ScAl3N4 (Pm) / PET-OMat-S (machine-learned potential) / unit cell volume (8 atoms): 92.41 Å³
hexagonal KNaTe (No. 194) / DFT (r2SCAN) / unit cell volume: 201.8 Å³ / number of atoms in the cell: 6
orthorhombic SiPt (No. 51) / PET-OMAD-S (machine-learned potential) / unit cell volume: 56.75 Å³ / number of formula units Z: 2
L12 TaCo₃ (No. 221) / DFT (PBE) / unit cell volume (4 atoms): 47.88 Å³ / volume per atom: 11.97 Å³
Ni2CdIn (Fm-3m) / DFT (r2SCAN) / unit cell volume: 237.6 Å³ / number of formula units Z: 4 / volume per atom: 14.85 Å³
tetragonal Sc₃NbPd₁₂ (No. 123) / DFT (r2SCAN) / unit cell volume (Z = 1): 249.1 Å³ / volume per atom: 15.57 Å³
rhombohedral TlBiSe₂ (No. 166) / DFT (PBE) / unit cell volume (hexagonal axes, 12 atoms): 369.7 Å³
Au2AgSn (P-6m2) / DFT (r2SCAN) / unit cell volume (Z = 1): 86.92 Å³ / volume per atom: 21.73 Å³
ScTa6C3S6 (C2/m) / DFT (r2SCAN) / unit cell volume (32 atoms): 510.7 Å³
trigonal CaFeZn₂H₈ (No. 147) / DFT (r2SCAN) / unit cell volume (Z = 1): 99.48 Å³ / volume per atom: 8.290 Å³
monoclinic Ni₄LiSb (No. 12) / hybrid DFT (HSE06) / unit cell volume: 144.1 Å³ / number of atoms in the cell: 12
SiTeS (C2) / PBEsol+D3 / unit cell volume: 342.1 Å³ / number of formula units Z: 4 / volume per atom: 28.51 Å³
cubic Pt₄CuAl₃ (No. 229) / DFT (r2SCAN) / unit cell volume: 225.6 Å³ / number of atoms in the cell: 16
tetragonal ZrTa₂Nb₃ (No. 123) / DFT (PBEsol) / unit cell volume (Z = 1): 109.6 Å³
Ti7MnGe4 (C2/m) / DFT (PBEsol) / unit cell volume: 362.8 Å³ / number of formula units Z: 2
monoclinic Hf₃GeO₈ (No. 12) / MACE-MPA-0 (machine-learned potential) / unit cell volume: 286.7 Å³ / number of formula units Z: 2
Ti3Nb3CdGa (R3) / r²SCAN+rVV10 / unit cell volume (hexagonal axes, Z = 3): 412.3 Å³
orthorhombic TaWRe (No. 38) / DFT (PBEsol) / unit cell volume (12 atoms): 190.4 Å³
orthorhombic MgSiO₃ (No. 33) / r²SCAN0 / unit cell volume (40 atoms): 413.6 Å³
rhombohedral MgZn₃In₄As₄Se₄ (No. 160) / PET-OMat-S (machine-learned potential) / unit cell volume (hexagonal axes): 1310 Å³ / number of formula units Z: 3 / volume per atom: 27.29 Å³
rhombohedral Sr₂ZnAl (No. 160) / r²SCAN+rVV10 / unit cell volume (hexagonal axes, 12 atoms): 422.2 Å³
hexagonal PtSe (No. 194) / PET-MAD-S 1.6 (machine-learned potential) / unit cell volume (4 atoms): 75.27 Å³
rhombohedral Sc₆SeO₁₂ (No. 148) / DFT (r2SCAN) / unit cell volume (hexagonal axes, Z = 3): 623.6 Å³ / volume per atom: 10.94 Å³
orthorhombic ScSi₂ (No. 63) / MS0 / unit cell volume (Z = 4): 203.9 Å³